Computed values

1. Cu3O2(O2) in P-1, (102) surface: r2SCAN+U+rVV10 specific surface energy 1.05 J m⁻²
2. Fe2Pt2Ni3 in C2/m, (100) surface, 4.1 Å film: EAM (force field) specific surface energy 2.53 J m⁻²
3. calcium copper antimonide (CaCuSb) in P63/mmc, (10-10) slab, outermost layer Cu (out of CuSb), subsurface Sb (out of CuSb) and 2 Ca: r2SCAN specific surface energy 0.83 J m⁻²
4. manganese cobalt aluminum boride (Mn2CoAl2B2) in Cmmm, (110) slab, outermost layer Al, subsurface B: r2SCAN specific surface energy 2.74 J m⁻²